Computed values

Formula; Symmetry; Theory; Result
trigonal Ag₂AuIn; No. 156; DFT (r2SCAN); volume of the conventional unit cell (4 atoms) 75.19 Å³
rhombohedral N₄Sc₃Zr₂; No. 166; N12; "volume of the conventional unit cell (hexagonal axes, 27 atoms) 344.5 Å³; volume per atom 12.76 Å³"